Q: What does HSE06 hybrid DFT give for a fluorine dopant on an oxygen site in amorphous O₆₀La₂₀Al₂₀ (remark: this method missed its lab check; a learned potential made the glass; only 2 of 6 sites gave a value)?
A: The 1σ site-to-site variation in the vertical trap level above EV, charge state change 0 to +1 is 0.84 eV.

Task: estimate the r2SCAN meta-GGA result for tetragonal Pd₉SnTi₂ (space group P4/mmm, no. 123).
Answer: total DOS at the Fermi energy calculated with SOC 0.14 per eV per atom

Task: estimate the r2SCAN+rVV10 result for KGaPo2 (space group I4/mcm).
Answer: ΔE_hull 0.0 meV per atom, atomization energy per atom 2.85 eV atom⁻¹, mass per unit volume 6.48 g/cm^3 and spin-orbit-corrected formation energy per atom -0.567 eV atom⁻¹

Task: estimate the HSE06 hybrid DFT result for orthorhombic GeIrO₄ (space group Cmmm, no. 65).
Answer: computed minimum vertical gap between the valence and conduction bands 1.11 eV, mass per unit volume 9.12 g/cm^3 and energy relative to competing phases 71 meV per atom

Q: What does r2SCAN+U give for a statistically disordered mixed crystal of (Ni₀.₃₇₅Mg₀.₆₂₅)₂V₂O₇ (space group P2₁/c, no. 14)?
A: The mean nearest-neighbour Ni–O distance is 2.06 Å and the mean nearest-neighbour Mg–O distance is 2.08 Å.

Q: What does PET-OMAD-S (machine-learned potential) give for Ti4CN3 (space group Cmmm) (+1.6% uniaxial strain along [010])?
A: The average volume per atom is 9.5 A^3/atom.

Q: What does r2SCANh give for tetragonal Te₄Th (space group P4/nbm, no. 125)?
A: The total magnetic moment per atom is 0.00 Bohr magnetons per atom.

Task: estimate the r2SCAN meta-GGA result for orthorhombic NiScSi₃ (space group Cmmm, no. 65).
Answer: total magnetic moment per atom 0.00 Bohr magnetons per atom

Task: estimate the r2SCAN and r2SCAN+rVV10 result for K2SnAs2S6 (space group P-3).
Answer: electronic contribution to the dielectric constant 5.63, lattice contribution to the permittivity ε_latt 4.68, refraction index 2.37, birefringence Δn 0.627, reflectivity below the band gap 0.166 and electronic polarizability αe 40.2 Å³ per formula unit

Q: What does r2SCAN meta-GGA give for tetragonal Al₃Fe₄Ge (space group P4/mmm, no. 123)?
A: The Fe 3d PDOS at EF (states/eV/Fe atom) is 1.03, the Al 3p PDOS at EF (states/eV/Al atom) is 0.13, the Ge 4s PDOS at EF (states/eV/Ge atom) is 0.005 and the Ge 4p PDOS at EF (states/eV/Ge atom) is 0.12.

Q: What does r2SCAN meta-GGA give for rhombohedral S₃Se₂Y₆ (space group R3̄m, no. 166)?
A: The magnetization is 0.047 T and the spin polarisation P(EF) is -17 %.

Q: What does r2SCAN meta-GGA give for LiCaAlH6 (space group P-31c)?
A: The formation energy per atom is -0.39 eV atom⁻¹.